Computed values

crystal & space group & theory & result \\
\hline
Ni$_{2}$NbTa$_{3}$Si$_{4}$ & Cm & MACE-MPA-0 (machine-learned potential) & conventional cell volume (20 atoms) 280.3 Å³ \\
PbSr$_{3}$Se$_{4}$ & Pmmm & DFT (r2SCAN) & conventional cell volume (Z = 1) 244.8 Å³ \\